Computed values

| Formula | Symmetry | System | Functional | Remark | Result |
|---|---|---|---|---|---|
| trigonal MgLaNi₂Ga₂ | P-3m1 | - | PBEsol+DMFT | - | electronic heat capacity coefficient 9.756 mJ/(mol K²) |
| monoclinic Ca₂PdZrO₆ | P2₁/m | - | PET-MAD, harmonic, on a structure that the potential relaxed and DFT didn't | - | upper edge divided by lower edge of the lowest-frequency gap in the phonon spectrum computed with a machine-learning force field (1 without a gap) 1; ZPE (MLIP) 65.2 meV per atom; MLIP vibrational entropy S_vib at 298 K 183 J/(mol K) |
| MgCu2Ge | Cmcm | - | r2SCAN, harmonic, at constant volume | - | constant-volume heat capacity at 298 K (r2SCAN, harmonic approximation) 94.0 J/(mol K) |
| monoclinic Zr₃Pd₂Ga₄ | C2/m | - | r²SCAN | - | convex hull distance ΔE_hull 50 meV per atom; cohesive energy of the solid 4.78 eV/atom; density of states at the Fermi level 0.60 per eV per atom; γ_band 12.69 mJ/(mol K²); theoretical density 8.13 g/cc |
| tetragonal Hf₄MoN₄ | I4/m | - | PBEsol+DMFT | - | electronic heat capacity coefficient 5.139 mJ/(mol K²) |
| tetragonal Sr₃Fe₂O₅Br₂ | I4/mmm | - | r2SCAN+U+rVV10 | - | vibrational entropy S_vib at T = 50 K 31 J/(mol K); vibrational entropy S_vib at T = 100 K 104 J/(mol K); vibrational entropy S_vib at T = 200 K 234 J/(mol K); vibrational entropy S_vib at T = 298 K 330 J/(mol K); vibrational entropy S_vib at T = 600 K 522 J/(mol K); vibrational entropy S_vib at T = 1000 K 671 J/(mol K) |
| orthorhombic Gd₅Lu₃O₁₂ | I2₁2₁2₁ | - | r²SCAN | - | vibrational entropy S_vib at T = 50 K 36 J/(mol K); vibrational entropy S_vib at T = 100 K 124 J/(mol K); vibrational entropy S_vib at T = 200 K 306 J/(mol K); vibrational entropy S_vib at T = 298 K 458 J/(mol K); vibrational entropy S_vib at T = 600 K 770 J/(mol K); vibrational entropy S_vib at T = 1000 K 1018 J/(mol K) |
| rhombohedral Cu₂Fe₃PdO₈ | R-3m | - | r2SCAN+U | - | convex hull distance ΔE_hull 94 meV per atom; density of states at the Fermi level 0.54 per eV per atom; γ_band 17.8 mJ/(mol K²); theoretical density 5.80 g/cc |
| monoclinic RhBiSb | P2₁/c | - | r²SCAN | - | convex hull distance ΔE_hull 60 meV per atom; cohesive energy of the solid 3.74 eV/atom; density of states at the Fermi level 0.30 per eV per atom; γ_band 2.10 mJ/(mol K²); theoretical density 10.05 g/cc; heat of formation with spin-orbit effects included -0.283 eV/atom |
| orthorhombic LaCuSi₂ | Cmcm | - | r²SCAN | - | convex hull distance ΔE_hull 3 meV per atom; cohesive energy of the solid 4.95 eV/atom; density of states at the Fermi level 0.25 per eV per atom; γ_band 2.40 mJ/(mol K²); theoretical density 5.75 g/cc |
| monoclinic hafnium titanate (HfTiO4) | P2/c | - | GGA-PBEsol | - | lowest zone-center optical phonon frequency (negative if imaginary) 107.3 cm-1; directionally averaged linear coefficient of thermal expansion (CTE) at 300 K 2.353 ppm/K; overall Grueneisen parameter (T = 300 K) 0.532; CP(T = 300 K) 113.16 J/(mol K); entropy (298.15 K) 112.68 J/(mol K) |
| monoclinic FeN₂Se₂ | C2/m | - | r2SCAN+rVV10 | - | convex hull distance ΔE_hull 75 meV per atom; cohesive energy of the solid 4.13 eV/atom; density of states at the Fermi level 0.16 per eV per atom; γ_band 1.85 mJ/(mol K²); theoretical density 4.05 g/cc |
| TaTiMoPd | P4mm | - | PBEsol+DMFT | - | electronic heat capacity coefficient 7.720 mJ/(mol K²) |
| ZnCrIrO6 | P42nm | - | r²SCAN | - | heat capacity at constant volume (50 K) 18.0 J/(mol K); heat capacity at constant volume (100 K) 58.5 J/(mol K); heat capacity at constant volume (200 K) 129.6 J/(mol K); heat capacity at constant volume (298 K) 168.3 J/(mol K); heat capacity at constant volume (600 K) 207.0 J/(mol K); heat capacity at constant volume (1000 K) 217.8 J/(mol K) |
| orthorhombic Y₆HfTiO₂ | Pmma | 2:2 superlattice | PBEsol+DMFT | - | electronic heat capacity coefficient 32.29 mJ/(mol K²) |
| orthorhombic Sc₂Ir₃Ga₉ | Cmcm | - | r²SCAN | - | convex hull distance ΔE_hull 0.0 meV per atom; cohesive energy of the solid 4.59 eV/atom; density of states at the Fermi level 0.27 per eV per atom; γ_band 8.8 mJ/(mol K²); theoretical density 9.68 g/cc; heat of formation with spin-orbit effects included -0.656 eV/atom |
| tetragonal Ag₂HgGeS₄ | I-42m | - | r²SCAN | - | heat capacity at constant volume (50 K) 76.8 J/(mol K); heat capacity at constant volume (100 K) 123.2 J/(mol K); heat capacity at constant volume (200 K) 169.6 J/(mol K); heat capacity at constant volume (298 K) 184.0 J/(mol K); heat capacity at constant volume (600 K) 195.2 J/(mol K); heat capacity at constant volume (1000 K) 198.4 J/(mol K) |
| monoclinic tantalum oxytribromide (TaOBr3) | C2/m | - | r2SCAN+rVV10 | - | vibrational entropy S_vib at T = 50 K 33.5 J/(mol K); vibrational entropy S_vib at T = 100 K 77.5 J/(mol K); vibrational entropy S_vib at T = 200 K 142.0 J/(mol K); vibrational entropy S_vib at T = 298 K 186.0 J/(mol K); vibrational entropy S_vib at T = 600 K 268.5 J/(mol K); vibrational entropy S_vib at T = 1000 K 331.0 J/(mol K) |
| NiAs-type titanium monosulfide (TiS) | - | -1.2% [1-100] uniaxial strain | PBEsol+DMFT | - | electronic heat capacity coefficient 4.154 mJ/(mol K²) |
| AgBi2RuO6 | R3 | - | r²SCAN | - | vibrational entropy S_vib at T = 50 K 41 J/(mol K); vibrational entropy S_vib at T = 100 K 99 J/(mol K); vibrational entropy S_vib at T = 200 K 198 J/(mol K); vibrational entropy S_vib at T = 298 K 275 J/(mol K); vibrational entropy S_vib at T = 600 K 433 J/(mol K); vibrational entropy S_vib at T = 1000 K 557 J/(mol K) |
| Mg6Be24Se25S5 | Pm | - | r2SCAN+rVV10, harmonic | - | r2SCAN phonon entropy Sph(298 K) 1350 J/(mol K); r2SCAN Mg-projected mean phonon frequency ⟨ω⟩ 236 cm-1; average Mg force constant (r2SCAN+vdW) 88 N/m |
| monoclinic Ca₂AlSbO₆ | P2₁/c | - | r2SCAN, harmonic | - | first phonon band gap edge ratio from r2SCAN (upper/lower, 1 when there is no gap) 1.07; phonon zero-point energy computed with the r2SCAN functional 70.2 meV per atom; r2SCAN phonon entropy Sph(298 K) 170 J/(mol K); r2SCAN harmonic volumetric specific heat at 298 K 2.82 MJ/(m³·K) |
| monoclinic TlCuBiCl₆ | C2 | (1 0 0) face, d_slab = 3.5 Å | PBEsol+DMFT | - | electronic heat capacity coefficient 20.331 mJ/(mol K²) |
| amorphous Zn40In28Sn25Ga7 oxide | - | - | r2SCAN+rVV10 | a learned potential made the glass | phonon contribution to the entropy at 300 K 2.65 k_B per atom; zero-point energy per atom 62.3 meV per atom |
| triclinic Y₄MgRh₃O₁₂ | P-1 | - | r²SCAN | - | convex hull distance ΔE_hull 10 meV per atom; cohesive energy of the solid 6.06 eV/atom; density of states at the Fermi level 0.35 per eV per atom; γ_band 16.4 mJ/(mol K²); theoretical density 6.44 g/cc |
| tetragonal Cu₂NiAl | P4/mmm | - | r²SCAN | - | convex hull distance ΔE_hull 52 meV per atom; cohesive energy of the solid 4.29 eV/atom; density of states at the Fermi level 0.50 per eV per atom; γ_band 4.68 mJ/(mol K²); theoretical density 7.60 g/cc |
| eta carbide (Fe₂C) | - | - | r²SCAN | - | heat capacity at constant volume (50 K) 7.2 J/(mol K); heat capacity at constant volume (100 K) 26.1 J/(mol K); heat capacity at constant volume (200 K) 47.7 J/(mol K); heat capacity at constant volume (298 K) 58.5 J/(mol K); heat capacity at constant volume (600 K) 69.9 J/(mol K); heat capacity at constant volume (1000 K) 72.9 J/(mol K) |
| tetragonal HfPd₅As | P4/mmm | - | r²SCAN | - | convex hull distance ΔE_hull 0.0 meV per atom; cohesive energy of the solid 4.93 eV/atom; density of states at the Fermi level 0.39 per eV per atom; γ_band 6.51 mJ/(mol K²); theoretical density 11.48 g/cc; heat of formation with spin-orbit effects included -0.681 eV/atom |
| rhombohedral MgRh₂IrO₆ | R3 | - | r²SCAN | - | vibrational entropy S_vib at T = 50 K 6 J/(mol K); vibrational entropy S_vib at T = 100 K 29 J/(mol K); vibrational entropy S_vib at T = 200 K 94 J/(mol K); vibrational entropy S_vib at T = 298 K 157 J/(mol K); vibrational entropy S_vib at T = 600 K 303 J/(mol K); vibrational entropy S_vib at T = 1000 K 424 J/(mol K) |
| tetragonal Ba₄In₂P | I4/mmm | - | r²SCAN | - | convex hull distance ΔE_hull 95 meV per atom; cohesive energy of the solid 3.02 eV/atom; density of states at the Fermi level 0.58 per eV per atom; γ_band 9.66 mJ/(mol K²); theoretical density 5.01 g/cc |
| trigonal Hf₂VS₂Se₄ | P-3m1 | - | PBEsol+DMFT | - | electronic heat capacity coefficient 29.367 mJ/(mol K²) |
| hexagonal Pr₃WO₆Cl₃ | P6₃/m | - | r²SCAN | - | heat capacity at constant volume (50 K) 57 J/(mol K); heat capacity at constant volume (100 K) 138 J/(mol K); heat capacity at constant volume (200 K) 224 J/(mol K); heat capacity at constant volume (298 K) 265 J/(mol K); heat capacity at constant volume (600 K) 307 J/(mol K); heat capacity at constant volume (1000 K) 317 J/(mol K) |